Computed values

[PET-OMAD-S (machine-learned potential)] Ga3B2P3Sb2 [R3m], +0.5% biaxial strain in the (0001) plane: E_strain = 0.465 meV per atom, mean biaxial stress (tension positive) = 0.791 GPa
[r2SCAN meta-GGA] Ca-Y-Sn compound Ca2Y3Sn4 [No. 14]: worst-axis resistivity scaling figure of merit ρ0 × λ = 168 ×10⁻¹⁶ Ω m², current spin polarization = 84 %
[r2SCAN meta-GGA] ZrRhIr2 [P4/mmm]: bandwidth of hyperbolic dispersion = 0.00 eV, average interband ε₂ between 800 and 2500 nm = 39
[r2SCAN meta-GGA] NiAsP [No. 198]: PDOS(EF) of nickel 3d orbitals per eV per atom of Ni = 0.12, PDOS(EF) of arsenic 4s orbitals per eV per atom of As = 0.011, PDOS(EF) of arsenic 4p orbitals per eV per atom of As = 0.13, PDOS(EF) of phosphorus 3p orbitals per eV per atom of P = 0.12
[r2SCAN meta-GGA] barium magnesium rhenium oxide [No. 225]: nearest-neighbour bond length d(Re–O) = 1.93 angstrom, nearest-neighbour bond length d(Mg–O) = 2.12 angstrom, nearest-neighbour bond length d(Ba–O) = 2.86 angstrom
[r2SCAN meta-GGA] titanium palladium phosphide (TiPd5P) [No. 123]: normalized volume derivative of the magnetic moment, (V/M)(dM/dV) = 2.83, inverse volume compressibility = 186 GPa
[r2SCAN meta-GGA] Nb-Pt-Sn compound NbPt6Sn [No. 123]: modulus of rigidity (G) = 69.4 GPa, Young's modulus of elasticity = 189 GPa, transverse contraction ratio = 0.36, density ρ = 17.9 g/cm^3, inverse volume compressibility = 233 GPa, universal anisotropy index (5G_V/GR + KV/KR − 6) = 0.21
[optB86b-vdW] RbNaIn2Si2 [P4mm]: formation energy from the elements = 0.04 eV per atom
[r2SCAN with HSE06 band edges] PdZr on amorphous SiO2 (remark: a learned potential made the glass; doubtful): barrier height ΦBp = 5.406 eV
[r2SCAN+U] zirconium vanadium oxide (ZrVO4) [No. 12], (010) face, terminated by ZrVO4 over ZrVO4: V magnetic moment (topmost sites, within atomic spheres) = 0.73 μ_B
[DFT (PBEsol)] Ga4C3 [R-3m] (remark: doubtful: the gap is so narrow that the bands may be inverted): hole conductivity effective mass (directional harmonic mean) = 0.363 m₀
[r2SCAN meta-GGA] Ba3CeNp2O9 [P-3m1]: net magnetization = 0.00 μB per atom